Within r2SCAN+D3(BJ), TlInH₂S₂ (space group P1̄) is found to have a bulk modulus K of 12 GPa.
Within PBEsol, P replacing S (next to 1 Cu and 3 Rh) in Rh₃Cu₃S₈ (space group R3̄m) (12.5% P) is found to have a near-Fermi-level density of states (DOS, window half-width ≈ 0.4 eV) of 0.662 states/eV per atom.
Within r2SCAN, SrCaGa₃ (space group Cmcm) is found to have a magnitude of the Ca quadrupole coupling constant of 0.789 MHz and a position of the highest-frequency peak in the calcium NQR spectrum of 0.167 MHz.
Within r2SCAN+rVV10, Nd₂NI₃ (space group C2/m) is found to have a nearest-neighbour bond length d(Nd–N) of 2.33 Å and a nearest-neighbour bond length d(Nd–I) of 3.19 Å.